With r2SCAN with HSE06 band edges, we obtain for ScNi/AlGaN2 (000-1) (remark: this method failed its lab check) an EF − Ev at the interface of 3.07 eV.
Calculations on Fm-3m MgSe (100) covered by P-62m SrP (10-10) with r2SCAN+rVV10 yield an ideal work of separation (W_sep) of 1.08 J m-2, a shortest interatomic distance across the interface of 2.54 Å and an interface dipole barrier of -0.819 eV.